Simulation summary

Calculations on Ga6PdRhBa2 [R-3m] with r²SCAN yield a barium 5p occupation number per atom of 5.9, a barycentre of the filled part of the Ba 5p band referenced to the Fermi energy of -13.88 eV, a rhodium 4d occupation number per atom of 8.4, a barycentre of the filled part of the Rh 4d band referenced to the Fermi energy of -2.88 eV, a palladium 4d occupation number per atom of 9.3 and a barycentre of the filled part of the Pd 4d band referenced to the Fermi energy of -3.51 eV. Calculations on C15H17NO5S2 [P21] with r²SCAN+rVV10 yield a carbon 2p occupation number per atom of 2.7, a band center ε_2p − E_VBM of occupied C states of -5.39 eV, a hydrogen 1s occupation number per atom of 0.6, a band center ε_1s − E_VBM of occupied H states of -5.89 eV, an oxygen 2p occupation number per atom of 4.6 and a band center ε_2p − E_VBM of occupied O states of -3.76 eV. Calculations on Cs3SbO3 [P213] with r²SCAN+rVV10 yield a cesium 5p occupation number per atom of 5.9, a band center ε_5p − E_VBM of occupied Cs states of -7.80 eV, an antimony 5s occupation number per atom of 1.2, a band center ε_5s − E_VBM of occupied Sb states of -6.13 eV, an antimony 5p occupation number per atom of 1.8 and a band center ε_5p − E_VBM of occupied Sb states of -2.62 eV. Calculations on La4Co3C5 [C2/m] with r²SCAN yield a carbon 2p occupation number per atom of 3.2 and a barycentre of the filled part of the C 2p band referenced to the Fermi energy of -4.45 eV. With r²SCAN, we obtain for In9Co2K [P6/mmm] an indium 5p occupation number per atom of 2.0 and a barycentre of the filled part of the In 5p band referenced to the Fermi energy of -3.31 eV. With r²SCAN, we obtain for ZnCu2SbS4 [I-42m] an antimony 5p occupation number per atom of 2.4, a sulfur 3p occupation number per atom of 4.9 and a barycentre of the filled part of the S 3p band referenced to the Fermi energy of -4.16 eV. With r²SCAN, we obtain for GaFe8Zr3 [P3m1] a zirconium 4d occupation number per atom of 3.2, a barycentre of the filled part of the Zr 4d band referenced to the Fermi energy of -2.30 eV, an iron 3d occupation number per atom of 6.8, a barycentre of the filled part of the Fe 3d band referenced to the Fermi energy of -2.39 eV, a gallium 4s occupation number per atom of 1.3 and a barycentre of the filled part of the Ga 4s band referenced to the Fermi energy of -6.93 eV. Calculations on Al3PdLa [Pnma] with r²SCAN yield a lanthanum 5d occupation number per atom of 2.4, a barycentre of the filled part of the La 5d band referenced to the Fermi energy of -1.88 eV, a lanthanum 4f occupation number per atom of 0.1, a barycentre of the filled part of the La 4f band referenced to the Fermi energy of -1.42 eV, a palladium 4d occupation number per atom of 9.3 and a barycentre of the filled part of the Pd 4d band referenced to the Fermi energy of -4.20 eV. With r²SCAN, we obtain for SnPdTi2 [I4/mmm] a tin 5p occupation number per atom of 3.1 and a barycentre of the filled part of the Sn 5p band referenced to the Fermi energy of -3.29 eV. Calculations on Zr2Pd2In [P4/mbm] with r²SCAN yield an indium 5p occupation number per atom of 2.4 and a barycentre of the filled part of the In 5p band referenced to the Fermi energy of -2.66 eV. With r²SCAN+U+rVV10, we obtain for ZnNi2O3(O2) [Pmmn] a zinc 3d occupation number per atom of 9.9, a barycentre of the filled part of the Zn 3d band referenced to the Fermi energy of -6.03 eV, a nickel 3d occupation number per atom of 8.1, a barycentre of the filled part of the Ni 3d band referenced to the Fermi energy of -3.57 eV, an oxygen 2p occupation number per atom of 4.8 and a barycentre of the filled part of the O 2p band referenced to the Fermi energy of -4.24 eV. Calculations on (H3O)(HF)3F [P-1] with r²SCAN+rVV10 yield an oxygen 2p occupation number per atom of 4.9, a band center ε_2p − E_VBM of occupied O states of -3.78 eV, a hydrogen 1s occupation number per atom of 0.3, a band center ε_1s − E_VBM of occupied H states of -5.77 eV, a fluorine 2p occupation number per atom of 5.6 and a band center ε_2p − E_VBM of occupied F states of -1.45 eV. Calculations on Cs2C3HO3N3·2H2O [Imm2] with r²SCAN yield a cesium 5p occupation number per atom of 6.0, a band center ε_5p − E_VBM of occupied Cs states of -6.09 eV, a carbon 2p occupation number per atom of 1.8, a band center ε_2p − E_VBM of occupied C states of -5.97 eV, an oxygen 2p occupation number per atom of 4.9 and a band center ε_2p − E_VBM of occupied O states of -2.79 eV. With r²SCAN+U, we obtain for TiU3K4O12 [I4/mmm] a potassium 3p occupation number per atom of 6.0, a band center ε_3p − E_VBM of occupied K states of -12.59 eV, a uranium 6d occupation number per atom of 1.6, a band center ε_6d − E_VBM of occupied U states of -4.05 eV, a uranium 5f occupation number per atom of 2.5 and a band center ε_5f − E_VBM of occupied U states of -2.08 eV. With r²SCAN+rVV10, we obtain for Cs2KTlCl6 [Fm-3m] a thallium 6p occupation number per atom of 1.4, a chlorine 3p occupation number per atom of 5.6 and a band center ε_3p − E_VBM of occupied Cl states of -0.79 eV. With r²SCAN+U+rVV10, we obtain for MoMnTeO6 [P21212] a tellurium 5p occupation number per atom of 1.8, a band center ε_5p − E_VBM of occupied Te states of -5.07 eV, an oxygen 2p occupation number per atom of 4.9 and a band center ε_2p − E_VBM of occupied O states of -3.55 eV. With r²SCAN+rVV10, we obtain for Ba3Pd2Bi3 [Cmcm] a barium 5p occupation number per atom of 6.0, a barycentre of the filled part of the Ba 5p band referenced to the Fermi energy of -13.69 eV, a palladium 4d occupation number per atom of 9.5, a barycentre of the filled part of the Pd 4d band referenced to the Fermi energy of -2.41 eV, a bismuth 6s occupation number per atom of 1.8 and a barycentre of the filled part of the Bi 6s band referenced to the Fermi energy of -10.51 eV. Calculations on MgBi2PbO6 [R3] with r²SCAN yield a bismuth 6p occupation number per atom of 1.4, a band center ε_6p − E_VBM of occupied Bi states of -3.35 eV, an oxygen 2p occupation number per atom of 5.0 and a band center ε_2p − E_VBM of occupied O states of -2.31 eV. With r²SCAN, we obtain for Ga8InMg2 [P4/mmm] a gallium 4p occupation number per atom of 2.1 and a barycentre of the filled part of the Ga 4p band referenced to the Fermi energy of -3.87 eV. Calculations on WMoTeSeS2 [P3m1] with r²SCAN+rVV10 yield a tellurium 5p occupation number per atom of 4.0, a barycentre of the filled part of the Te 5p band referenced to the Fermi energy of -3.62 eV, a selenium 4p occupation number per atom of 4.2, a barycentre of the filled part of the Se 4p band referenced to the Fermi energy of -4.14 eV, a sulfur 3p occupation number per atom of 4.3 and a barycentre of the filled part of the S 3p band referenced to the Fermi energy of -4.67 eV. With r²SCAN+rVV10, we obtain for ScTl3Sb2Te6 [C2/m] a thallium 6s occupation number per atom of 1.9, a band center ε_6s − E_VBM of occupied Tl states of -5.29 eV, a thallium 6p occupation number per atom of 1.1, a scandium 3d occupation number per atom of 1.7, a band center ε_3d − E_VBM of occupied Sc states of -2.22 eV and an antimony 5s occupation number per atom of 1.9. Calculations on RhInLa2O6 [P21/c] with r²SCAN yield an indium 5p occupation number per atom of 0.7, a band center ε_5p − E_VBM of occupied In states of -4.62 eV, a rhodium 4d occupation number per atom of 7.3, a band center ε_4d − E_VBM of occupied Rh states of -2.21 eV, an oxygen 2p occupation number per atom of 4.8 and a band center ε_2p − E_VBM of occupied O states of -3.38 eV. With r²SCAN, we obtain for Sn4In15Ca [P4/mmm] a tin 5p occupation number per atom of 2.3 and a barycentre of the filled part of the Sn 5p band referenced to the Fermi energy of -3.10 eV. With r²SCAN+rVV10, we obtain for VCuCaTe3 [P21/m] a tellurium 5p occupation number per atom of 4.8 and a barycentre of the filled part of the Te 5p band referenced to the Fermi energy of -2.88 eV.